Computed values

AgS8Ta4 [Pm] by r²SCAN+rVV10 -> resistivity × MFP, worst axis 692 ×10⁻¹⁶ Ω m²
C2S3Sc6Se [C2/m] by r2SCAN meta-GGA -> elastic stiffness constant C11 207 GPa, elastic stiffness constant C12 48.9 GPa, elastic stiffness constant C13 66.0 GPa, elastic stiffness constant C22 233 GPa, elastic stiffness constant C23 70.0 GPa, elastic stiffness constant C33 202 GPa
Ag2AuIn [F-43m] by r2SCAN meta-GGA -> interband ε2 at 3 eV 10, interband ε2 at 5 eV 3.3
Hf3Ni4Sc [Pm] by r2SCAN meta-GGA -> interband ε2 at 3 eV 13, interband ε2 at 5 eV 9.6
CrFe4Li3O8 [C2/m] by HSE06 hybrid DFT -> max abs(m) in Fe atomic spheres 4.01 μB, max abs(m) in Cr atomic spheres 2.48 μB, max abs(m) in O atomic spheres 0.21 μB
CaNi2O3(O2) [Pmmn] by r²SCAN+U -> net spin moment 0.0 μB per atom
Cs2Ba3Cu2Sb2S10 [C2/m] by r²SCAN + SOC -> bandgap (r2SCAN, SOC included) 1.56 eV
AsOSSc3 [P21/m] by r2SCAN meta-GGA -> Sc 3d partial density of states at the Fermi level per eV per Sc atom 0.69, As 4s partial density of states at the Fermi level per eV per As atom 0.005, As 4p partial density of states at the Fermi level per eV per As atom 0.088, O 2p partial density of states at the Fermi level per eV per O atom 0.046, S 3p partial density of states at the Fermi level per eV per S atom 0.050
BeAl2SiAs4 [I-42m] by DFT (PBEsol) -> lowest Γ-point phonon frequency excluding acoustic modes (imaginary reported as negative) 101.8 cm-1
MgPdZn3 [P21/m] by r2SCAN meta-GGA -> 4d-projected electron count per Pd site in the occupied bands 9.6, centroid of the occupied Pd 4d PDOS (EF = 0) -3.37 eV, 3d-projected electron count per Zn site in the occupied bands 10, centroid of the occupied Zn 3d PDOS (EF = 0) -7.69 eV
Cd6S2SeTe3 [P3m1], under uniaxial strain of -1% in the [0001] direction by SevenNet-l3i5 (machine-learned potential) -> volume 32 Å³ per atom
Cu3KTe2 [C2/m] by r2SCAN meta-GGA -> E_above_hull 20 meV/atom, cohesion energy 3.24 eV atom⁻¹, mass density 5.70 g/cm3, formation energy with SOC -0.391 eV atom⁻¹
Ti5RhZn4 [P4/mmm] by r2SCAN meta-GGA -> normalized volume derivative of the magnetic moment, (V/M)(dM/dV) 21.1, inverse volume compressibility 131 GPa
AlGa5N3Sb3(0 1 0) slab [Cm], 5.6 Å thick film by HSE06 hybrid DFT -> computed band-gap energy 1.3 eV
Al3CuNi6 [P21/m] by r2SCAN meta-GGA -> resistivity × MFP, worst axis 21.1 ×10⁻¹⁶ Ω m²
thortveitite-type magnesium pyrophosphate by r2SCAN meta-GGA -> elastic stiffness constant C44 110 GPa, elastic stiffness constant C55 76.0 GPa, elastic stiffness constant C66 40.5 GPa, elastic stiffness constant C15 14.5 GPa, elastic stiffness constant C25 13.2 GPa, elastic stiffness constant C35 12.2 GPa